DFT results

hybrid DFT (HSE06) run on Pd5Ag2Se (space group I4mm) finished: volume of the conventional unit cell = 261.7 Å³, number of formula units Z = 2
optB86b-vdW run on Mg2SCl2 (space group No. 166) finished: cell volume (hexagonal axes, 15 atoms) = 306.1 Å³, volume per atom = 20.41 Å³
SevenNet-l3i5 (machine-learned potential) run on Be5Pt (space group No. 216) finished: cell volume V (24 atoms) = 213.6 Å³, volume per atom = 8.899 Å³
r2SCAN+SOC run on SrMgIn2Al (space group No. 119) finished: conventional cell volume = 262.3 Å³, number of formula units Z = 2, volume per atom = 26.23 Å³